At the DFT-HSE06 level, the Be_Al–Te_As pair in B3 aluminum arsenide shows a binding energy (energy released on pairing) for (Be_Al–Te_As)^× from Be_Al′ + Te_As^• of 0.63 eV.

According to DFT-HSE06, La on Hf's site next to Y on Hf's site in HfZrO4 (Pc) (an ordered alloy) has a binding energy (energy released on pairing) for EF at midgap of -0.18 eV, a binding energy (energy released on pairing) for EF at the CBM of -0.18 eV and a binding energy (energy released on pairing) for neutral defects of 0.81 eV.

According to DFT-HSE06, the B_Mg–N_O pair in B1 magnesium oxide has a binding energy (energy released on pairing) for (B_Mg–N_O)^× from B_Mg^• + N_O′ of 2.10 eV and a binding energy (energy released on pairing) for (B_Mg–N_O)′′ from B_Mg′ + N_O′ of 1.55 eV.

At the DFT-HSE06 level, the P_Si–O_i pair in zincblende SiGe (an ordered alloy) (remark: P_Si–O_i(+1) can rearrange into a lower defect; P_Si(+1) can rearrange into a lower defect) shows a binding energy (energy released on pairing) for EF at the VBM of 0.16 eV, a binding energy (energy released on pairing) for EF at midgap of 0.16 eV, a binding energy (energy released on pairing) for EF at the CBM of 0.16 eV and a binding energy (energy released on pairing) for neutral defects of 0.16 eV.